tungsten sulfoselenide (WSeS) (space group P$\bar{6}$m2, no. 187), vacancy on the S sublattice ($\mathrm{V_{S}}$) / DD-RSH-CAM / (0/-) thermodynamic transition level above the valence band edge: 1.00 eV / (0/-) thermodynamic transition level below the conduction band edge: 0.25 eV
Ba$_2$TiSi$_2$O$_8$(100) deposited on WSe$_2$(0001) / r2SCAN+rVV10 / interfacial work of separation: 0.27 J/m² / minimum atom–atom distance between film and substrate: 2.96 Å / potential step due to the interface dipole: -0.36 eV
LiEr$_4$Ge$_4$ (space group Pnma, no. 62) / r2SCAN, harmonic / highest frequency in the r²SCAN phonon dispersion: 370 cm⁻¹ / lowest cell-doubling phonon frequency (r2SCAN, negative if imaginary): 28 cm⁻¹ / r2SCAN ratio of the top to the bottom of the first phonon gap (1 if gapless): 1.07 / 1D u$_{rms}$(Ge) at 0 K (r2SCAN): 0.0415 Å / average vibrational frequency of Ge (r2SCAN): 155 cm⁻¹ / r²SCAN average force constant of germanium: 112 N/m
chromium monogermanide (CrGe) (space group P2$_1$3, no. 198) / r2SCAN / partial DOS of Cr 3d states at E$_F$ per eV and Cr atom: 0.51 / partial DOS of Ge 4s states at E$_F$ per eV and Ge atom: 0.040 / partial DOS of Ge 4p states at E$_F$ per eV and Ge atom: 0.14
(C$_8$H$_{14}$N$_2$)Br$_2$ (space group P$\bar{1}$, no. 2) / r2SCAN+rVV10 / energy above the convex hull: 109 meV per atom / cohesive energy per atom: 4.36 eV atom⁻¹ / ρ: 1.96 g/cm³
ordered HfGe$_{0.5}$Si$_{0.5}$ (space group Pmma, no. 51), (001)-oriented surface / r2SCAN / surface energy: 1.14 J/m²
ZnAlAsSe (space group R3m, no. 160), (11$\bar{2}$0)-oriented surface, ZnAlAsSe-terminated, with ZnAlAsSe beneath, from the bulk band edges / r2SCAN / surface ionisation energy: 5.71 eV
TlCdVO$_4$ (space group P2$_1$/m, no. 11) / r2SCAN+rVV10 / hole effective mass m$_h$* at 11° from [001]: 0.65 m0 / effective mass of holes at 11° to the bc-plane normal: 2.1 m0 / m$_h$* along b: 2.3 m0